r²SCAN predicts that MnNi3H4 in Pm-3m, cubic has a largest atomic moment of 3.13 μB, a magnetisation of 0.00 T, a size of the spin polarisation at Fermi level of 0.0 % and a lead of parallel spins over the best other order of -58.2 meV per magnetic atom. HSE gives MnHfO3 in R3c, rhombohedral a calculated least direct gap of 4.63 eV. PET-OMat-S (machine-learned potential) predicts that delafossite copper gallium oxide (+1.2% equibiaxial strain in (0001)) has an energy relative to the unstrained cell of 2.470 meV/atom and a mean in-plane stress, positive in tension of 2.837 GPa. GGA-PBEsol predicts that ZrWGe2 in P-6m2, hexagonal (remark: doubtful: the cell is unstable against strain in DFT) has an elastic constant C11 of 154.3 GPa, an elastic constant C12 of 185.9 GPa, an elastic constant C13 of 120.9 GPa, an elastic constant C33 of 182.6 GPa and an elastic constant C44 of 95.16 GPa.